CaNbO4H in No. 4
functional: a learned potential, harmonic, on a structure that the potential relaxed and DFT didn't
ratio of the lowest phonon gap's upper edge to its lower (1 if there is no gap) by a learned potential: 1.02
zero-point energy by a learned potential: 104.0 meV per atom
vibrational entropy at 298 K by a learned potential: 116.2 J/(mol K)

Cs2Sr(O2)2 in No. 122
functional: PET-MAD, harmonic (on a structure that the potential relaxed and DFT didn't)
ratio of the lowest phonon gap's upper edge to its lower (1 if there is no gap) by a learned potential: 1.04
zero-point energy by a learned potential: 43.4 meV per atom
vibrational entropy at 298 K by a learned potential: 225.4 J/(mol K)
harmonic heat capacity at 298 K by a learned potential: 151.9 J/(mol K)

P4O7S in Pmc21
functional: a learned potential, harmonic, on a structure that the potential relaxed and DFT didn't
ratio of the lowest phonon gap's upper edge to its lower (1 if there is no gap) by a learned potential: 1.02
zero-point energy by a learned potential: 93.3 meV per atom
vibrational entropy at 298 K by a learned potential: 192 J/(mol K)

ScICl in No. 12
functional: a learned potential, harmonic, on a structure that the potential relaxed and DFT didn't
ratio of the lowest phonon gap's upper edge to its lower (1 if there is no gap) by a learned potential: 1.15
zero-point energy by a learned potential: 28.5 meV per atom
vibrational entropy at 298 K by a learned potential: 111.6 J/(mol K)

Ni6GeBi3S4 in No. 8
functional: PET-MAD, harmonic (on a structure that the potential relaxed and DFT didn't)
ratio of the lowest phonon gap's upper edge to its lower (1 if there is no gap) by a learned potential: 1.06
zero-point energy by a learned potential: 30.7 meV per atom
vibrational entropy at 298 K by a learned potential: 525 J/(mol K)
harmonic heat capacity at 298 K by a learned potential: 325 J/(mol K)

SrCa2Hg in Cmcm
functional: a learned potential, harmonic, on a structure that the potential relaxed and DFT didn't
ratio of the lowest phonon gap's upper edge to its lower (1 if there is no gap) by a learned potential: 1
zero-point energy by a learned potential: 17.8 meV per atom
vibrational entropy at 298 K by a learned potential: 192.0 J/(mol K)

LiAuTe in No. 216, element: Te
functional: a learned potential, harmonic, on a structure that the potential relaxed and DFT didn't
ratio of the lowest phonon gap's upper edge to its lower (1 if there is no gap) by a learned potential: 1.26
zero-point energy by a learned potential: 26.6 meV per atom
vibrational entropy at 298 K by a learned potential: 122.1 J/(mol K)
mean frequency of Te's vibrations by a learned potential: 120 cm⁻¹
root-mean-square displacement of Te along one axis at 298 K by a learned potential: 0.107 Å

CsICl in I4/mmm, element: Cs
functional: PET-MAD, harmonic (on a structure that the potential relaxed and DFT didn't)
ratio of the lowest phonon gap's upper edge to its lower (1 if there is no gap) by a learned potential: 1.37
zero-point energy by a learned potential: 14.9 meV per atom
vibrational entropy at 298 K by a learned potential: 159.9 J/(mol K)
harmonic heat capacity at 298 K by a learned potential: 73.5 J/(mol K)
mean frequency of Cs's vibrations by a learned potential: 52 cm⁻¹

LiMgNiH6 in F-43m
functional: PET-MAD, harmonic (on a structure that the potential relaxed and DFT didn't)
ratio of the lowest phonon gap's upper edge to its lower (1 if there is no gap) by a learned potential: 1.17
zero-point energy by a learned potential: 149.0 meV per atom
vibrational entropy at 298 K by a learned potential: 92.7 J/(mol K)
harmonic heat capacity at 298 K by a learned potential: 104.4 J/(mol K)

Zr2Rh in No. 180
functional: a learned potential, harmonic, on a structure that the potential relaxed and DFT didn't
ratio of the lowest phonon gap's upper edge to its lower (1 if there is no gap) by a learned potential: 1
zero-point energy by a learned potential: 23.2 meV per atom
vibrational entropy at 298 K by a learned potential: 120.3 J/(mol K)

Cs2HgCl4 in No. 40
functional: PET-MAD, harmonic, on a structure that the potential relaxed and DFT didn't
ratio of the lowest phonon gap's upper edge to its lower (1 if there is no gap) by a learned potential: 1.16
zero-point energy by a learned potential: 17.9 meV per atom
vibrational entropy at 298 K by a learned potential: 361.9 J/(mol K)

Na2CuSn14As2 in No. 216, element: Na
functional: a learned potential, harmonic, on a structure that the potential relaxed and DFT didn't
ratio of the lowest phonon gap's upper edge to its lower (1 if there is no gap) by a learned potential: 1.04
zero-point energy by a learned potential: 21.7 meV per atom
vibrational entropy at 298 K by a learned potential: 838 J/(mol K)
mean frequency of Na's vibrations by a learned potential: 69 cm⁻¹
root-mean-square displacement of Na along one axis at 298 K by a learned potential: 0.282 Å

GeAs in No. 160
functional: a learned potential, harmonic, on a structure that the potential relaxed and DFT didn't
ratio of the lowest phonon gap's upper edge to its lower (1 if there is no gap) by a learned potential: 1.1
zero-point energy by a learned potential: 31.1 meV per atom
vibrational entropy at 298 K by a learned potential: 70.8 J/(mol K)

Sr3RuC4N4 in No. 1
functional: a learned potential, harmonic, on a structure that the potential relaxed and DFT didn't
ratio of the lowest phonon gap's upper edge to its lower (1 if there is no gap) by a learned potential: 1.32
zero-point energy by a learned potential: 83.4 meV per atom
vibrational entropy at 298 K by a learned potential: 287 J/(mol K)

ScPd2Si2 in No. 139, element: Sc
functional: a learned potential, harmonic, on a structure that the potential relaxed and DFT didn't
ratio of the lowest phonon gap's upper edge to its lower (1 if there is no gap) by a learned potential: 1.3
zero-point energy by a learned potential: 39.6 meV per atom
vibrational entropy at 298 K by a learned potential: 146.0 J/(mol K)
mean frequency of Sc's vibrations by a learned potential: 155 cm⁻¹
root-mean-square displacement of Sc along one axis at 298 K by a learned potential: 0.091 Å

ScRu2Si2 in No. 139, element: Sc
functional: a learned potential, harmonic, on a structure that the potential relaxed and DFT didn't
ratio of the lowest phonon gap's upper edge to its lower (1 if there is no gap) by a learned potential: 1.33
zero-point energy by a learned potential: 46.9 meV per atom
vibrational entropy at 298 K by a learned potential: 127.0 J/(mol K)
mean frequency of Sc's vibrations by a learned potential: 141 cm⁻¹
root-mean-square displacement of Sc along one axis at 298 K by a learned potential: 0.097 Å

NiIr3Be2 in No. 63, element: Ni
functional: a learned potential, harmonic, on a structure that the potential relaxed and DFT didn't
ratio of the lowest phonon gap's upper edge to its lower (1 if there is no gap) by a learned potential: 1.59
zero-point energy by a learned potential: 46.9 meV per atom
vibrational entropy at 298 K by a learned potential: 158.4 J/(mol K)
mean frequency of Ni's vibrations by a learned potential: 283 cm⁻¹
root-mean-square displacement of Ni along one axis at 298 K by a learned potential: 0.055 Å

Li2CaMg3 in No. 191, element: Ca
functional: PET-MAD, harmonic (on a structure that the potential relaxed and DFT didn't)
ratio of the lowest phonon gap's upper edge to its lower (1 if there is no gap) by a learned potential: 1.2
zero-point energy by a learned potential: 35.5 meV per atom
vibrational entropy at 298 K by a learned potential: 189.0 J/(mol K)
harmonic heat capacity at 298 K by a learned potential: 137.4 J/(mol K)
mean frequency of Ca's vibrations by a learned potential: 106 cm⁻¹
root-mean-square displacement of Ca along one axis at 298 K by a learned potential: 0.148 Å

Li8Y in No. 139, element: Y
functional: a learned potential, harmonic, on a structure that the potential relaxed and DFT didn't
ratio of the lowest phonon gap's upper edge to its lower (1 if there is no gap) by a learned potential: 1
zero-point energy by a learned potential: 38.0 meV per atom
vibrational entropy at 298 K by a learned potential: 265.5 J/(mol K)
mean frequency of Y's vibrations by a learned potential: 87 cm⁻¹

KCu4Se4 in No. 65, element: Cu
functional: PET-MAD, harmonic (on a structure that the potential relaxed and DFT didn't)
ratio of the lowest phonon gap's upper edge to its lower (1 if there is no gap) by a learned potential: 1.08
zero-point energy by a learned potential: 23.5 meV per atom
vibrational entropy at 298 K by a learned potential: 370.8 J/(mol K)
harmonic heat capacity at 298 K by a learned potential: 216.0 J/(mol K)
mean frequency of Cu's vibrations by a learned potential: 132 cm⁻¹
root-mean-square displacement of Cu along one axis at 298 K by a learned potential: 0.144 Å

SrZn2Sb2 in No. 164, element: Sr
functional: a learned potential, harmonic, on a structure that the potential relaxed and DFT didn't
ratio of the lowest phonon gap's upper edge to its lower (1 if there is no gap) by a learned potential: 1
zero-point energy by a learned potential: 21.7 meV per atom
vibrational entropy at 298 K by a learned potential: 210.0 J/(mol K)
mean frequency of Sr's vibrations by a learned potential: 107 cm⁻¹
root-mean-square displacement of Sr along one axis at 298 K by a learned potential: 0.110 Å

Cu2P2SeS in No. 4
functional: a learned potential, harmonic, on a structure that the potential relaxed and DFT didn't
ratio of the lowest phonon gap's upper edge to its lower (1 if there is no gap) by a learned potential: 1.06
zero-point energy by a learned potential: 42.5 meV per atom
vibrational entropy at 298 K by a learned potential: 176.4 J/(mol K)

BaAl2Te4 in No. 21, element: Ba
functional: PET-OMAD, harmonic (on a structure that the potential relaxed and DFT didn't)
ratio of the lowest phonon gap's upper edge to its lower (1 if there is no gap) by a learned potential: 1.14
zero-point energy by a learned potential: 25.4 meV per atom
vibrational entropy at 298 K by a learned potential: 303.1 J/(mol K)
harmonic heat capacity at 298 K by a learned potential: 165.2 J/(mol K)
mean frequency of Ba's vibrations by a learned potential: 64 cm⁻¹
root-mean-square displacement of Ba along one axis at 298 K by a learned potential: 0.148 Å

ScP in No. 225
functional: PET-MAD, harmonic (on a structure that the potential relaxed and DFT didn't)
ratio of the lowest phonon gap's upper edge to its lower (1 if there is no gap) by a learned potential: 1
zero-point energy by a learned potential: 43.6 meV per atom
vibrational entropy at 298 K by a learned potential: 49.2 J/(mol K)
harmonic heat capacity at 298 K by a learned potential: 44.6 J/(mol K)